With DFT (PBEsol), we obtain for the (21-30) surface of wurtzite HgS (P63mc) a surface energy of 0.20 J/m².
With r2SCAN meta-GGA, we obtain for monoclinic Ba1 O6 V2 (C2/m) a r2SCAN gap without the coupling of 2.77 eV.